## TiCrCl6, 2D form
SevenNet-l3i5 (machine-learned potential) results
remark: doubtful: the cell and its end members may not have kept one structure
energy of mixing from CrCl3 and TiCl3 as such sheets: 2.637 meV/atom